DFT results

tetragonal VHfSi (P4/nmm, tetragonal)
functional: MACE-MPA-0 (machine-learned potential)
volume of the unit cell: 95.38 Å³
number of formula units Z: 2

Al (Fm-3m)
functional: SevenNet-l3i5 (machine-learned potential)
cell volume: 65.87 Å³
number of atoms in the cell: 4

ThMg3C (Cmcm)
functional: GGA-PBEsol
cell volume: 427.4 Å³
number of atoms in the cell: 20

orthorhombic BiIn2Ti5 (Fmmm, orthorhombic)
functional: GGA-PBEsol
conventional cell volume (Z = 4): 584.3 Å³

CaAl4O7 (C2/c)
functional: r2SCAN0
volume of the conventional unit cell: 587.5 Å³
number of atoms in the cell: 48

sphalerite zinc telluride
functional: r2SCAN+rVV10
unit cell volume (Z = 4): 225.8 Å³

rhombohedral iron(III) fluoride (R-3, rhombohedral)
functional: r2SCAN+U+rVV10
unit cell volume (hexagonal axes, 24 atoms): 319.4 Å³
volume per atom: 13.31 Å³

Ho2CoGa8 (P4/mmm)
functional: r²SCAN
conventional cell volume (11 atoms): 191.8 Å³

hexagonal Al3IrTa2 (P63/mmc, hexagonal)
functional: MACE-MPA-0 (machine-learned potential)
unit-cell volume: 187.3 Å³
number of atoms in the cell: 12

SrY2Te4 (Cmcm)
functional: PET-OMat-S (machine-learned potential)
volume of the unit cell: 978.8 Å³
number of formula units Z: 4

Zr2NbWS8 (Imm2)
functional: r2SCAN+D3(BJ)
cell volume: 493.3 Å³
number of atoms in the cell: 24

triclinic MnCuO2 (P-1, triclinic)
functional: MACE-MPA-0 (machine-learned potential)
volume of the unit cell (Z = 1): 49.31 Å³

trigonal WLu2O6 (P312, trigonal)
functional: r²SCAN
volume of the unit cell: 116.3 Å³
number of formula units Z: 1

orthorhombic scandium phosphate (Pnma, orthorhombic)
functional: r2SCAN+U
cell volume: 309.1 Å³
number of atoms in the cell: 24

AgBiMo2O8 (I-4)
functional: GGA-PBE
volume of the unit cell: 334.0 Å³
number of formula units Z: 2

triclinic MgLi2GeSe3S (P1, triclinic)
functional: HSE
unit-cell volume (8 atoms): 187.7 Å³